According to r2SCAN, Y$_{3}$LaO$_{6}$ in Ia-3, cubic has an energy above hull of 26 meV/atom, a cohesive energy of 7.13 eV/atom and a density of 5.29 g/cm³.
At the r2SCAN level, AgPrOSe in P4/nmm, tetragonal (remark: 4f levels left out) shows an energy above hull of 0.0 meV/atom and a density of 7.21 g/cm³.
When Mo3ThK2O12 (C2/c) is measured, the density is 4.75 g/cm³ (monoclinically distorted scheelite, experimental). According to r2SCAN, Mo$_{3}$ThK$_{2}$O$_{12}$ in C2/c, monoclinic has an energy above hull of 55 meV/atom, a cohesive energy of 5.77 eV/atom, a density of 4.51 g/cm³ and a formation energy with spin-orbit coupling of -2.513 eV/atom.
At the r2SCAN level, Ba3H5Cl in Cmcm shows an energy above hull of 30 meV/atom, a cohesive energy of 3.14 eV/atom and a density of 3.98 g/cm³.
At the r2SCAN+rVV10 level, Zr$_{3}$TeI$_{7}$ in P3m1, trigonal shows an energy above hull of 9 meV/atom, a cohesive energy of 3.88 eV/atom, a density of 5.45 g/cm³ and a formation energy with spin-orbit coupling of -1.082 eV/atom.
At the r2SCAN+rVV10 level, K3BeZr6Cl15 in C2/c shows an energy above hull of 0.0 meV/atom, a cohesive energy of 4.55 eV/atom and a density of 3.11 g/cm³.
At the r2SCAN+rVV10 level, CsHgIn2Br8 in R-3 shows an energy above hull of 111 meV/atom, a cohesive energy of 2.57 eV/atom, a density of 4.72 g/cm³ and a formation energy with spin-orbit coupling of -1.009 eV/atom.
At the r2SCAN+rVV10 level, CdRb$_{6}$Br$_{8}$ in Fm-3m, cubic shows an energy above hull of 37 meV/atom, a cohesive energy of 2.99 eV/atom and a density of 3.41 g/cm³.